Simulation summary

Calculations on melt-quenched amorphous FeNbB (atomic ratio Fe:Nb:B = 68:9:23) with r²SCAN (remark: a learned potential made the glass; this method failed its lab check) yield a lattice thermal conductivity κL at 300 K of 0.83 W/m-K.
Calculations on glassy FeBP (atomic ratio Fe:B:P = 56:35:9) with r²SCAN (remark: a learned potential made the glass; this method failed its lab check) yield a lattice thermal conductivity κL at 300 K of 0.71 W/m-K.
Calculations on melt-quenched amorphous FeCoP (atomic ratio Fe:Co:P = 48:40:12) with r²SCAN (remark: a learned potential made the glass; this method failed its lab check) yield a lattice thermal conductivity κL at 300 K of 0.97 W/m-K.
Calculations on melt-quenched amorphous WPdCo (atomic ratio W:Pd:Co = 70:18:12) with r²SCAN (remark: a learned potential made the glass; some cells are partly ordered; this method failed its lab check) yield a lattice thermal conductivity κL at 300 K of 0.57 W/m-K.
With r²SCAN, we obtain for amorphous Co73B15Ga12 (remark: a learned potential made the glass; this method failed its lab check) a lattice thermal conductivity κL at 300 K of 0.90 W/m-K.